crystal, symmetry, theory, net moment per formula unit [μB]
CrIr7, Fm-3m, MS-PBEl, 1.92
Nb2TiHfGe, "I-4m2, No. 119", r2SCAN, 0.00
uranium monoxide (UO), "Fm-3m, No. 225", PBE+D3, 1.89
Th2As2N, Cmcm, r2SCAN, 0.00